{"formula": "HT-PtTiGe", "sg": "Pnma", "xc": "PBEsol", "unit cell volume (Z = 4) [Å³]": 183.2, "volume per atom [Å³]": 15.27}
{"formula": "ZnPbB2O5", "sg": "C2", "xc": "r2SCAN", "unit cell volume [Å³]": 221.0, "number of formula units Z": 2}